Simulation summary

With r2SCAN with HSE06 band edges, we obtain for an O vacancy (VO) in HfZrO$_{4}$ [P2$_{1}$, #4] (at (0.43, 0.14, 0.37), Wyckoff 2a) (remark: further charges may be stable) a number of unpaired electrons in the +2 charge state of 0.00, a number of unpaired electrons in the +1 charge state of 1, a number of unpaired electrons in the 0 charge state of 0.00, a number of unpaired electrons in the -1 charge state of 1 and a number of unpaired electrons in the -2 charge state of 0.00.

Calculations on a Te vacancy (VTe) in Mg$_{2}$TeSe [Cm, #8] (at (0.67, 0, 0.53), Wyckoff 2a) with r2SCAN+rVV10 with HSE06 band edges (remark: further charges may be stable) yield a number of unpaired electrons in the +2 charge state of 0.00, a number of unpaired electrons in the 0 charge state of 0.00 and a number of unpaired electrons in the -1 charge state of 1.

With r2SCAN with HSE06 band edges, we obtain for antisite Al on the Si sublattice (AlSi) in orthorhombic carnegieite NaAlSiO$_{4}$ (at (0.22, 0.05, 0.37), Wyckoff 4a) a number of unpaired electrons in the 0 charge state of 1 and a number of unpaired electrons in the -1 charge state of 0.00.

Calculations on a Mg interstitial defect (Mg$_\text{i}$) in ceria (CeO$_{2}$) [Fm-3m, #225] with r2SCAN with HSE06 band edges (remark: further charges may be stable) yield a number of unpaired electrons in the +2 charge state of 0.00 and a number of unpaired electrons in the +1 charge state of 1.

Calculations on the Y self-interstitial (Y$_\text{i}$) in YAG (Y$_{3}$Al$_{5}$O$_{12}$) [Ia-3d, #230] with r2SCAN with HSE06 band edges yield a number of unpaired electrons in the +3 charge state of 0.00, a number of unpaired electrons in the +2 charge state of 1, a number of unpaired electrons in the +1 charge state of 0.00 and a number of unpaired electrons in the 0 charge state of 1.

Calculations on Nb at the Hf position (NbHf) in Hf$_{3}$ZrO$_{8}$ [I-42m, #121] (at (0, 0, 0), Wyckoff 2a) with r2SCAN with HSE06 band edges yield a number of unpaired electrons in the +1 charge state of 0.00, a number of unpaired electrons in the 0 charge state of 1 and a number of unpaired electrons in the -1 charge state of 2.

With r2SCAN with HSE06 band edges, we obtain for a Sn vacancy (VSn) in ordered inverse spinel Zn$_{2}$SnO$_{4}$ [P4$_{1}$22, #91] (remark: further charges may be stable) a number of unpaired electrons in the +3 charge state of 1, a number of unpaired electrons in the +1 charge state of 1, a number of unpaired electrons in the 0 charge state of 2, a number of unpaired electrons in the -1 charge state of 1 and a number of unpaired electrons in the -2 charge state of 2.

With r2SCAN with HSE06 band edges, we obtain for the O self-interstitial (O$_\text{i}$) in KNb$_{3}$O$_{8}$ [Cmcm, #63] a number of unpaired electrons in the +3 charge state of 1, a number of unpaired electrons in the +1 charge state of 1, a number of unpaired electrons in the 0 charge state of 0.00 and a number of unpaired electrons in the -2 charge state of 0.00.

With r2SCAN with HSE06 band edges, we obtain for N on O's site in BaGa(BO3)F2 [P63/m] (remark: further charges may be stable) a number of unpaired electrons in the +3 charge state of 0.00, a number of unpaired electrons in the +2 charge state of 1, a number of unpaired electrons in the 0 charge state of 1 and a number of unpaired electrons in the -1 charge state of 0.00.

With r2SCAN with HSE06 band edges, we obtain for the O self-interstitial (O$_\text{i}$) in LaB$_{3}$O$_{6}$ [C2/c, #15] (remark: further charges may be stable) a number of unpaired electrons in the 0 charge state of 0.00, a number of unpaired electrons in the -1 charge state of 1 and a number of unpaired electrons in the -2 charge state of 0.00.

With r2SCAN+rVV10 with HSE06 band edges, we obtain for the Te self-interstitial (Te$_\text{i}$) in MgZnTe$_{2}$ [I-42d, #122] (remark: further charges may be stable) a number of unpaired electrons in the +2 charge state of 0.00, a number of unpaired electrons in the 0 charge state of 0.00, a number of unpaired electrons in the -1 charge state of 1 and a number of unpaired electrons in the -2 charge state of 0.00.

With r2SCAN with HSE06 band edges, we obtain for La at the Ca position (LaCa) in Ca$_{4}$TiN$_{4}$ [P-1, #2] (crystallographic site 2i, (x, y, z) = (0.26, 0.77, 0.52)) (remark: further charges may be stable) a number of unpaired electrons in the +1 charge state of 0.00 and a number of unpaired electrons in the 0 charge state of 1.